formula	symmetry	system	expt.	functional	remark	result
Ti4Ni15Al	P4/mmm	-	-	r²SCAN	-	average Ti Bader charge 1.46 e; average Ni Bader charge -0.52 e; average Al Bader charge 2.01 e
CaSeO4	Cmce	-	-	r²SCAN	-	energy separation between the two highest valence bands 0.00 eV
ICl	P2_1/c	-	formation enthalpy -8.4 kcal/mol (298 K)	PET-OMATPES (a learned potential that was trained on r2SCAN), at its own relaxed structure and not DFT's	-	formation energy -0.20 eV/atom
Ni5SiAs	P4/mmm	under uniaxial strain of -0.5% in the [001] direction	-	HSE	-	minimum optical phonon frequency ω_min at the Γ point (imaginary modes negative) 142.8 cm⁻¹
HfCl4	I-42m	-	-	HSE06+D3	-	minimum optical phonon frequency ω_min at the Γ point (imaginary modes negative) 50.63 cm⁻¹
Rb2AgCrS4	Fddd	-	-	r2SCAN+rVV10 shifted to the HSE06 gap	-	calculated absorption onset energy minus bandgap 0.11 eV; absorption coefficient at 589 nm from direct transitions 4.0 per μm; photovoltaic efficiency limit of a 0.5 μm film from direct optical transitions 29.0 %
non-crystalline Ge0.22Te0.78O2	-	-	-	r2SCAN+rVV10	a learned potential made the glass	harmonic heat capacity at 100 K 0.186 J/g·K; harmonic heat capacity at 150 K 0.260 J/g·K; harmonic heat capacity at 200 K 0.315 J/g·K; harmonic heat capacity at 250 K 0.357 J/g·K; harmonic heat capacity at room temperature 0.389 J/g·K; harmonic heat capacity at 400 K 0.430 J/g·K
rhombohedral perovskite LaAlO3	-	vacancy–Sr defect pair (V_La–Sr_La)	-	HSE	Sr_La–v_La(-2) has rearranged away from the named sites; the host may rearrange around Sr_La–v_La(-2)	total magnetisation (charge state -2) 0 μB
NH4Fe(HPO3)2	P6_3mc	-	-	r2SCAN+U+rVV10	-	N–H nearest-neighbor distance 1.02 Å; H–P nearest-neighbor distance 1.39 Å; P–O nearest-neighbor distance 1.52 Å; Fe–O nearest-neighbor distance 2.00 Å
C11H16O5	P-1	-	-	r2SCAN+rVV10	-	average C Bader charge 0.40 e; average H Bader charge 0.11 e; average O Bader charge -1.24 e
LaMgPd4Sn2	R-3m	-	-	r²SCAN	-	ρλ along the worst axis 26.0 ×10⁻¹⁶ Ω m²
PrErH2Cl4	P-6m2	hole trapped by its own lattice distortion	-	r2SCAN+rVV10	-	self-trapping energy E_ST 0.57 eV; trap level above the valence band edge 1.73 eV; lattice deformation energy 1.16 eV; hopping barrier 0.27 eV
Ir2AuSn4	R-3m	-	-	r²SCAN	-	imaginary dielectric function ε_2 (interband only) at 0.5 eV 50; imaginary dielectric function ε_2 (interband only) at 0.75 eV 36; imaginary dielectric function ε_2 (interband only) at 1 eV 24; imaginary dielectric function ε_2 (interband only) at 1.25 eV 17; imaginary dielectric function ε_2 (interband only) at 1.5 eV 17; imaginary dielectric function ε_2 (interband only) at 2 eV 15
Ti4ZnInN2	P-6m2	-3% uniaxial strain along [1-100]	-	r²SCAN	-	average strain perpendicular to the loading direction 0.671 %
NaSr2IO6	P2_1/c	for T = 600 K	-	r²SCAN	-	100 × F_cubic/F_harmonic at classical thermal displacements 19; four-phonon percentage of the total scattering rate of heat-carrying phonons 20; 100 × κ_C/(κ_P + κ_C) 32
HoZnSn2	P4/nmm	-	-	r²SCAN	-	number of electrons in occupied 5p states per Sn atom 2.9; occupied Sn 5p band center relative to the Fermi level -2.79 eV